cubic La₈InAl₇O₂₄ (space group No. 221) by r2SCAN meta-GGA -> shear modulus 130 GPa, Young's modulus 321 GPa, Poisson ratio 0.24, density 6.64 g/cm³, hydrostatic bulk modulus 204 GPa, universal anisotropy index 0.06
trigonal SrIrSbO₆ (space group No. 163) by r2SCAN meta-GGA -> shear modulus 43.7 GPa, Young's modulus 115 GPa, Poisson ratio 0.31, density 6.40 g/cm³, hydrostatic bulk modulus 90.1 GPa, universal anisotropy index 1.1
ZnCrIrO6 (space group P42nm) by r2SCAN meta-GGA -> shear modulus 81.8 GPa, Young's modulus 217 GPa, Poisson ratio 0.32, density 7.33 g/cm³, hydrostatic bulk modulus 203 GPa, universal anisotropy index 2.5
tetragonal HoPd₂Ge₂ (space group No. 139) by r2SCAN meta-GGA -> shear modulus 37.7 GPa, Young's modulus 103 GPa, Poisson ratio 0.36, density 9.65 g/cm³, hydrostatic bulk modulus 124 GPa, universal anisotropy index 0.32
V2CSb (space group R-3m) by r2SCAN meta-GGA -> shear modulus 80.9 GPa, Young's modulus 205 GPa, Poisson ratio 0.27, density 7.10 g/cm³, hydrostatic bulk modulus 148 GPa, universal anisotropy index 0.09
triclinic C₃₀H₃₄ (space group No. 2) by r²SCAN+rVV10 -> shear modulus 4.2 GPa, Young's modulus 11.0 GPa, Poisson ratio 0.31, density 1.21 g/cm³, hydrostatic bulk modulus 9.2 GPa, universal anisotropy index 4.1
tetragonal Sc₂ZrInN (space group No. 123) by r2SCAN meta-GGA -> shear modulus 86.3 GPa, Young's modulus 211 GPa, Poisson ratio 0.22, density 5.77 g/cm³, hydrostatic bulk modulus 125 GPa, universal anisotropy index 0.03
rhombohedral ZnSnBiSb (space group No. 160) by r²SCAN+rVV10 -> shear modulus 19 GPa, Young's modulus 49 GPa
orthorhombic Sc₂ZrCo (space group No. 63) by r2SCAN meta-GGA -> shear modulus 30 GPa, Young's modulus 81 GPa
orthorhombic CuHg₂AlTe₄ (space group No. 31) by r²SCAN+rVV10 -> shear modulus 18.3 GPa, Young's modulus 48.8 GPa, Poisson ratio 0.34, density 6.80 g/cm³, hydrostatic bulk modulus 49.3 GPa, universal anisotropy index 0.33
hexagonal Ni₆CuZn (space group No. 187) by r2SCAN meta-GGA -> shear modulus 76.6 GPa, Young's modulus 204 GPa, Poisson ratio 0.33, density 9.19 g/cm³, hydrostatic bulk modulus 197 GPa, universal anisotropy index 0.35
cubic Cr₃Ga (space group No. 223) by GGA-PBEsol -> shear modulus 131 GPa, Young's modulus 332 GPa
Sc5HfN5 (space group C2/m) by r2SCAN meta-GGA -> shear modulus 146 GPa, Young's modulus 350 GPa, Poisson ratio 0.20, density 5.71 g/cm³, hydrostatic bulk modulus 193 GPa, universal anisotropy index 0.01
trigonal Ba₃MnRu₂O₉ (space group No. 164) by r²SCAN+U -> shear modulus 76.8 GPa, Young's modulus 196 GPa, Poisson ratio 0.27, density 6.77 g/cm³, hydrostatic bulk modulus 144 GPa, universal anisotropy index 0.18
hexagonal YSnO₂N (space group No. 185) by r2SCAN meta-GGA -> shear modulus 84.1 GPa, Young's modulus 217 GPa, Poisson ratio 0.29, density 6.14 g/cm³, hydrostatic bulk modulus 171 GPa, universal anisotropy index 0.09
cubic ZrRuRhAl (space group No. 216) by r2SCAN meta-GGA -> shear modulus 106 GPa, Young's modulus 272 GPa